DFT results

hexagonal TlY2CsTe4 [P-6m2, hexagonal] by DFT-PBEsol => unit-cell volume 282.8 Å³, number of formula units Z 1
orthorhombic IrRuGeSi [Cmmm, orthorhombic] by DFT-PBEsol => unit-cell volume (16 atoms) 214.3 Å³